Simulation summary

ZnGaPS (#160) | r²SCAN | mean on site force constant (Zn): 105 N/m | mean on site force constant (Ga): 178 N/m | mean on site force constant (P): 210 N/m | mean on site force constant (S): 149 N/m
Ta₂O₅ (#12) | r2SCAN+rVV10 | mean on site force constant (Ta): 514 N/m | mean on site force constant (O): 242 N/m
MgMnInO₄ (#91) | r2SCAN+U | mean on site force constant (Mg): 178 N/m | mean on site force constant (Mn): 318 N/m | mean on site force constant (In): 284 N/m | mean on site force constant (O): 205 N/m
Ga₂(SeO₄)₃ (#148) | r²SCAN | mean on site force constant (Ga): 256 N/m | mean on site force constant (Se): 952 N/m | mean on site force constant (O): 286 N/m